scandium oxybromide/platinum diselenide vdW heterojunction; r2SCAN+rVV10 with HSE06 band edges; conduction band offset ΔEc (positive if lower in PtSe2): 0.816 eV
Na2FeRh3O7 (space group P63/mmc); r2SCAN+U, by a search for non-collinear orders; net magnetic moment (non-collinear calculation): 0.00 μB per formula unit
La2MgSn (space group Fm-3m); r2SCAN; interband contribution to ε2 at 0.5 eV: 25; interband contribution to ε2 at 0.75 eV: 42; interband contribution to ε2 at 1 eV: 33; interband contribution to ε2 at 1.25 eV: 31; interband contribution to ε2 at 1.5 eV: 20; interband contribution to ε2 at 2 eV: 19
Ag3PdF8 (space group R-3m), (01-12) surface, ending in F over 2 Ag; r2SCAN; WF: 6.51 eV
AgNbTeO6 (space group P-31c), electron transport; r2SCAN+SOC (remark: The undoped crystal's own electrons and holes change the coefficient by 10 μV/K or more up to 10¹⁹ per cm³ at 900 K, and the second set's often at heavier doping and lower temperature too. Those values hang on the gap, and on giving electrons and holes the same relaxation time. r2SCAN usually makes a gap too narrow. HSE06 gives these bands a gap of 1.99 eV); Seebeck coefficient α for a doping density of 1e+18/cm³ at 900 K: -424 μV/K; Seebeck coefficient α for a doping density of 1e+19/cm³ at 900 K: -442 μV/K; Seebeck coefficient α for a doping density of 1e+20/cm³ at 900 K: -264 μV/K; Seebeck coefficient α for a doping density of 1e+21/cm³ at 900 K: -84 μV/K
Fm-3m PbTe(111) on R-3m Bi2Te3(0001); r2SCAN+rVV10; work of separation per unit area: 0.38 J/m²; shortest nearest-neighbour distance across the interface: 3.46 Å
Ba2P2O7 (dibarium pyrophosphate) (space group Pnma), 600 K; r2SCAN; 50% quantile of the κL-weighted phonon frequency distribution for a 100 nm grain size: 48 cm-1; 90% quantile of the κL-weighted phonon frequency distribution for a 100 nm grain size: 183 cm-1
Sr3AuAl3Ge2 (space group P-62m); r2SCAN; mean Sr Bader volume: 18.5 Å^3; mean Au Bader volume: 35.2 Å^3; mean Al Bader volume: 17.6 Å^3; mean Ge Bader volume: 33.4 Å^3
CaSc3Pd8 (space group R3m); r2SCAN; DOS at the Fermi level: 0.52 per eV per atom
Ag2MnTeO6 (space group R3); r2SCAN+U; magnetic moment per atom: 0.30 Bohr magnetons per atom
Pd5AuAs (space group P4/mmm); r2SCAN; elastic tensor component C11: 209 GPa; elastic tensor component C12: 144 GPa; elastic tensor component C13: 135 GPa; elastic tensor component C33: 222 GPa; elastic tensor component C44: 52.4 GPa; elastic tensor component C66: 64.1 GPa
Ti2CoNiSi2 (space group R3m); PET-OMat-S (machine-learned potential); incompressibility: 141 GPa
CuNiPdSe4 (space group Imma); r2SCAN; Se 4p orbital occupancy per atom: 4.5; occupied Se 4p band center relative to the Fermi level: -3.65 eV
YBiS3 (space group P21/m); r2SCAN+rVV10; root-mean-square displacement of sulfur atoms along a at 298 K: 0.104 Å; S rms displacement from equilibrium along b, ⟨u_b²⟩^(1/2), at 298 K: 0.096 Å; root mean square atomic displacement (S, ∥ c, 298 K): 0.111 Å
Ca2Ir2Al (space group Immm); r2SCAN; C_abs/V of a small sphere in water (400–700 nm): 17 μm²/μm³; C_abs/V of a small sphere in water (700–1350 nm): 6.4 μm²/μm³
KSrCuI4 (space group P21/m); r2SCAN+rVV10; mean Bader effective charge QB of K: 0.85 e; mean Bader effective charge QB of Sr: 1.56 e; mean Bader effective charge QB of Cu: 0.34 e; mean Bader effective charge QB of I: -0.69 e
Zn3TeSe2 (space group Cc), selenium-on-tellurium antisite defect (SeTe), defect formation energy minimized over growth conditions; r2SCAN+rVV10 with HSE06 band edges; formation energy in the 0 charge state with the Fermi level at the valence band maximum: 0.07 eV
V2AtCl5 (space group Pm); r2SCAN+U+rVV10; V-site Vzz: 7.48 ×10²¹ V/m²; EFG asymmetry (V): 0.76; unsigned quadrupole coupling constant (QCC) of V: 9.41 MHz; V NQR frequency ν_NQR (highest line): 1.89 MHz; At-site Vzz: -62.1 ×10²¹ V/m²; EFG asymmetry (At): 0.98
C2/c zinc metasilicate (100) with a Pm-3m NdCd(111) overlayer; r2SCAN+rVV10 with HSE06 band edges (remark: this method failed a lab check: a barrier's change between two metals on one substrate; 4f levels left out); Ec − EF at the interface: 0.56 eV; EF − Ev at the interface: 4.99 eV
W2Fe6SiGe3 (space group I4mm), +2.4% biaxial strain in the (001) plane; PBEsol; cell volume per atom: 12.0 Å³/atom
CaPtAuSb2 (space group P21/m), 121Sb Mössbauer spectrum; r2SCAN; average Mössbauer isomer shift (IS) referenced to InSb: 0.04 mm/s
SrLi3 (space group Pm-3m); PBEsol; calculated density: 1.465 g/cm^3; ⟨dNN⟩: 3.515 Å; mean bond length at the Sr site for 12-fold coordination: 3.515 Å; mean bond length at the Li site for 12-fold coordination: 3.515 Å
ordered SnSe1.5S0.5 (space group Pm), 300 K; r2SCAN+rVV10; phonon thermal conductivity along the a axis: 1.4 W/(m K); κph ∥ b: 9.4 W/(m K); lattice thermal conductivity along the c axis: 9.3 W/(m K)
Zr3Se (space group P42/n); r2SCAN; incompressibility: 121 GPa